crystal	space group	functional	total spin moment per formula unit [μB]
potassium barium iron selenide KBa₂FeSe₄	I4̄2m, tetragonal	r2SCAN	0.00
Cs₂B₃ON₃	P321, trigonal	r2SCAN	0.00